compound & space group & method & result \\
\hline
Cu2PdMg3 & P-3m1 & r2SCAN meta-GGA & energy above hull 46 meV/atom; cohesive energy 3.12 eV/atom; states at Fermi level 0.33 per eV per atom; unenhanced Sommerfeld coefficient 4.62 mJ/(mol K²); density 5.51 g/cm³ \\
Ir4HfY2Si3 & P-4m2 & r2SCAN meta-GGA & energy above hull 22 meV/atom; cohesive energy 6.83 eV/atom; states at Fermi level 0.36 per eV per atom; unenhanced Sommerfeld coefficient 8.5 mJ/(mol K²); density 11.41 g/cm³; formation energy with spin-orbit coupling -1.111 eV/atom \\